Calculated properties

Q: What does PBEsol+DMFT give for Co2Pt (space group P-3m1)?
A: The linear specific heat coefficient γ is 48.15 mJ/(mol K²).

Q: What does PBEsol+DMFT give for TiMnGaC (space group P-6m2)?
A: The linear specific heat coefficient γ is 15.944 mJ/(mol K²).

Task: estimate the PBEsol+DMFT result for CuAuNiSn2 (space group P3m1).
Answer: linear specific heat coefficient γ 4.245 mJ/(mol K²)

Q: What does PBEsol+DMFT give for Co2Ga3 (space group P-3m1)?
A: The linear specific heat coefficient γ is 16.180 mJ/(mol K²).